Simulation summary

[HSE03] Ni2CoAl3 (P3m1): volume of the unit cell = 78.20 Å³, number of formula units Z = 1, volume per atom = 13.03 Å³
[r2SCAN] tetragonal Hg5S2Te3 (I-4m2): volume of the unit cell = 629.2 Å³, number of formula units Z = 2
[r2SCAN] monoclinic K6TaNb5O18 (Pm): volume of the unit cell = 388.8 Å³, number of formula units Z = 1
[MACE-MPA-0 (machine-learned potential)] orthorhombic TiVO4 (Pnc2): volume of the unit cell (12 atoms) = 125.6 Å³
[r2SCAN] cubic Ni2CuAl (Fm-3m): volume of the unit cell = 180.2 Å³, number of formula units Z = 4
[PET-OMAD-S (machine-learned potential)] alpha-tellurium dioxide: volume of the unit cell (12 atoms) = 174.1 Å³
[MACE-MPA-0 (machine-learned potential)] cubic SrRhAs (P213): volume of the unit cell (12 atoms) = 283.2 Å³
[r2SCAN+rVV10] monoclinic Zr2IBr3 (P21/m): volume of the unit cell = 331.7 Å³, number of formula units Z = 2
[PET-OMat-S (machine-learned potential)] Ca6SiGeN2 (Fm-3m): volume of the unit cell = 892.5 Å³, number of atoms in the cell = 40, volume per atom = 22.31 Å³
[GFN1-xTB (tight binding)] monoclinic SiC (silicon carbide) (C2/m): volume of the unit cell (16 atoms) = 184.9 Å³
[r2SCAN] orthorhombic La2TaNb3Ru4 (C222): volume of the unit cell = 417.5 Å³, number of formula units Z = 2
[SevenNet-l3i5 (machine-learned potential)] tetragonal Li2SbNbO6 (P4/m): volume of the unit cell = 116.5 Å³, number of formula units Z = 1, volume per atom = 11.65 Å³